| compound | symmetry | case | theory | remark | result |
|---|---|---|---|---|---|
| ZrRhSn | P$\bar{6}$2c | - | r²SCAN | - | C11 252 GPa; C12 119 GPa; C13 116 GPa; C33 196 GPa; C44 82.0 GPa |
| Nb$_{8}$Fe | I4/mmm | - | PET-OMat-S (machine-learned potential) | without LO-TO splitting | highest Γ-point phonon frequency 220 cm⁻¹ |
| CsPaO3 | Pm-3m | temperature: 300 | r²SCAN | - | lattice thermal conductivity along the most conductive direction at 300 K (BTE, r2SCAN) 8.34 W m⁻¹ K⁻¹; direction-averaged phonon thermal conductivity of the isotopically pure crystal at 300 K from the Boltzmann transport equation with r2SCAN 8.35 W m⁻¹ K⁻¹; r2SCAN BTE 4ph share of heat-carrying phonon scattering at T = 300 K 9.5 %; phonon mean free path at 50% cumulative lattice thermal conductivity at 300 K (BTE, r2SCAN) 16.1 nm; lattice thermal conductivity along the a axis at 300 K from the Boltzmann transport equation with r2SCAN 8.34 W m⁻¹ K⁻¹; κ$_{L}$ along b at 300 K (r2SCAN, phonon BTE) 8.34 W m⁻¹ K⁻¹ |
| La$_{2}$AgIn | P4/mmm | - | r²SCAN | - | In 5s electron count per atom (filled states) 1.2; occupied In 5s band center relative to the Fermi level -5.30 eV; In 5p electron count per atom (filled states) 2.0; occupied In 5p band center relative to the Fermi level -1.40 eV |
| NaBa$_{4}$Sb$_{3}$O$_{12}$ | Im$\bar{3}$m | manganese at the antimony position ($\mathrm{Mn_{Sb}}$) | r²SCAN with HSE06 band edges | - | (-2/-1) thermodynamic transition level above the valence band edge 2.46 eV; (-2/-1) thermodynamic transition level below the conduction band edge 1.13 eV |
| GaN/a-Sc$_{0.7}$Ge$_{0.3}$O$_{1.65}$ interface | - | - | r²SCAN with hybrid band edges | a learned potential made the glass; this method failed a lab check: barrier for electrons | electron tunneling barrier 1.649 eV |
| B-tantalum pentoxide | - | +0.75% [100] uniaxial strain | PBEsol | - | strain energy 0.437 meV/atom; longitudinal stress in uniaxial tension (+) or compression (−) 1.884 GPa |
| Ca$_{3}$SbP | Pmmn | - | r²SCAN+rVV10 | - | 1D u$_{rms}$(Ca) at 298 K 0.120 angstrom; 1D u$_{rms}$(Sb) at 298 K 0.106 angstrom; 1D u$_{rms}$(P) at 298 K 0.092 angstrom |